Simulation summary

At the DFT-LDA level, Pt$_{2}$Mo$_{2}$TiTa$_{3}$ (space group I4mm, #107) (remark: doubtful: it includes the strain energy of another functional's geometry) shows an E$_{form}$ of -0.4 eV per atom.
According to r2SCAN and r2SCAN+rVV10, CdMg$_{2}$Se$_{3}$ (space group Cc, #9) has a max. polar LO freq. of 327 1/cm.
According to r2SCAN meta-GGA, Al$_{3}$Ru$_{4}$Zr (space group P4/mmm, #123) has a phonon cutoff energy of 44 meV.
According to r2SCAN+rVV10, cubic Nb$_{3}$Pt(100) on top of orthorhombic antiperovskite Ba$_{3}$GeO(010) has a shortest film–substrate distance of 2.01 Å and a dipole potential step across the interface of 2.39 eV.
At the r2SCAN meta-GGA level, Nb$_{10}$C$_{7}$ (space group C2/m, #12) shows a worst-axis ρ$_{0λ}$ of 30.9 ×10⁻¹⁶ Ω m².
At the r2SCAN meta-GGA level, Al$_{4}$Mg$_{3}$C$_{4}$S (space group P6$_{3}$/mmc, #194) shows an E$_{form}$ of -0.4 eV per atom.
At the r2SCAN meta-GGA level, ordered Mg$_{0.5}$Cd$_{0.5}$SiP$_{2}$ (space group I$\bar{4}$, #82) (at 300 kelvin) shows a 50% thermal conductivity accumulation frequency at 100 nm grain size of 102 1/cm and a 90% thermal conductivity accumulation frequency at 100 nm grain size of 234 1/cm.
At the r2SCAN+rVV10 with HSE06 band edges level, F-43m ScNiSb(110) on R-3c LaAlO3(11-20) shows a ΔE$_{v}$ (film relative to the substrate) of 4.53 eV and a ΔE$_{c}$ (film relative to the substrate) of -0.35 eV.
According to r2SCAN+rVV10, AgPtTe4 (space group P2/m) (remark: metallic, and in good metals electrons carry most of the heat) has a bulk modulus divided by modulus of rigidity of 1.82, a longitudinal elastic wave velocity (v$_{l}$) of 3.17 km s⁻¹, a transverse elastic wave velocity v$_{t}$ of 1.79 km s⁻¹, a Debye velocity of 1.99 km s⁻¹, a T$_{D}$ of 200 K and a minimum lattice thermal conductivity of 0.43 W/(m K).
At the r2SCAN meta-GGA level, RuMn$_{3}$Sc$_{2}$ (space group P6$_{3}$/mmc, #194) shows an electric field gradient (EFG) V$_{zz}$ at scandium nuclei of -0.38 ×10²¹ V/m², an EFG asymmetry parameter η at the Sc site of 0.11, a Sc quadrupolar coupling constant C$_{Q}$ (absolute value) of 2.04 MHz, a max. NQR freq. (Sc) of 0.437 MHz, an electric field gradient (EFG) V$_{zz}$ at manganese nuclei of -3.70 ×10²¹ V/m² and an EFG asymmetry parameter η at the Mn site of 0.78.
According to HSE06 hybrid DFT, Fr2AgGaF6 (space group Fm-3m) (+1.5% biaxial strain in the (111) plane) has a lowest q = 0 optical phonon frequency ν$_{opt}$ (minus sign if imaginary) of 53.80 1/cm.
At the r2SCAN meta-GGA level, RuNiMgGe (space group F$\bar{4}$3m, #216) shows an ε$_{2}$ at 0.5 eV excluding the intraband (Drude) term of 46, an ε$_{2}$ at 0.75 eV excluding the intraband (Drude) term of 34, an ε$_{2}$ at 1 eV excluding the intraband (Drude) term of 27, an ε$_{2}$ at 1.25 eV excluding the intraband (Drude) term of 23, an ε$_{2}$ at 1.5 eV excluding the intraband (Drude) term of 19 and an ε$_{2}$ at 2 eV excluding the intraband (Drude) term of 18.
At the r2SCAN meta-GGA level, ordered Mg$_{0.75}$Cd$_{0.25}$O (space group Pmmm, #47) shows a F$_{vib}$(50 K) of 62 meV/atom, a F$_{vib}$(100 K) of 61 meV/atom, a F$_{vib}$(200 K) of 54 meV/atom, a F$_{vib}$(298 K) of 39 meV/atom, a F$_{vib}$(600 K) of -44 meV/atom and a F$_{vib}$(1000 K) of -211 meV/atom.
According to r2SCAN meta-GGA, Y2Ni4GeP3 (space group P-4m2) has an Y 4d PDOS at E$_{F}$ (states/eV/Y atom) of 0.39, a Ni 3d PDOS at E$_{F}$ (states/eV/Ni atom) of 0.53, a Ge 4s PDOS at E$_{F}$ (states/eV/Ge atom) of 0.12, a Ge 4p PDOS at E$_{F}$ (states/eV/Ge atom) of 0.20 and a P 3p PDOS at E$_{F}$ (states/eV/P atom) of 0.29.
At the r2SCAN meta-GGA level, a V$_{\mathrm{Si}}$[0] center in pyrite-type SiAs$_{2}$ (Si-rich regime) (remark: ends as As on Si's site beside a vacancy of As) shows an E$_{f}$ of 1.6 eV.
According to DFT (PBEsol), Au$_{2}$Nb$_{3}$ (space group I4/mmm, #139) has a near-Fermi-level density of states (DOS, window half-width ≈ 0.4 eV) of 0.637 states/eV per atom.